Simulation summary

PET-MAD-S 1.6 (machine-learned potential) run on Rb₃BiSbCl₉ in #156 finished: volume of the conventional unit cell = 460.5 Å³, number of atoms in the cell = 14, volume per atom = 32.90 Å³
r²SCAN run on K₂BiO₃F in #107 finished: volume of the conventional unit cell (14 atoms) = 233.9 Å³
rVV10 run on NbW2MoS8 in P3m1 finished: volume of the conventional unit cell = 227.0 Å³, number of atoms in the cell = 12
r2SCAN+rVV10 run on Cu₃SF in #4 finished: volume of the conventional unit cell = 135.0 Å³, number of atoms in the cell = 10
r2SCAN+U run on NaTi₂Cl₆ in #12 finished: volume of the conventional unit cell (18 atoms) = 431.3 Å³, volume per atom = 23.96 Å³
r²SCAN run on Au₄In₃Sn₃ in #13 finished: volume of the conventional unit cell = 479.6 Å³, number of atoms in the cell = 20
r2SCANh run on TlY₅Al₁₂N₁₈ in #8 finished: volume of the conventional unit cell = 887.0 Å³, number of formula units Z = 2, volume per atom = 12.32 Å³
r²SCAN run on zinc-blende GaAs in F-43m finished: volume of the conventional unit cell (Z = 4) = 183.2 Å³
r²SCAN run on PaTc₂Sn in #225 finished: volume of the conventional unit cell = 297.1 Å³, number of atoms in the cell = 16
PBE+D3(BJ) run on ZnHgSeTe in #160 finished: volume of the conventional unit cell (hexagonal axes) = 701.4 Å³, number of formula units Z = 6
r²SCAN run on Mg₂Hg₃Zn₂Te₇ in #160 finished: volume of the conventional unit cell (hexagonal axes, Z = 3) = 1386 Å³
HSE run on Ba₂CaAl₂P₄ in #12 finished: volume of the conventional unit cell = 449.3 Å³, number of atoms in the cell = 18
SevenNet-l3i5 (machine-learned potential) run on InGa₃P₃As in #160 finished: volume of the conventional unit cell (hexagonal axes) = 549.0 Å³, number of formula units Z = 3, volume per atom = 22.88 Å³
r2SCAN+U+rVV10 run on Pb₅CuBr₁₂ in #12 finished: volume of the conventional unit cell (36 atoms) = 1204 Å³
HSE run on Sc4MoAl3 in Fmmm finished: volume of the conventional unit cell (32 atoms) = 610.5 Å³
r²SCAN run on SrIn2GeO6 in Cmc21 finished: volume of the conventional unit cell = 564.8 Å³, number of atoms in the cell = 40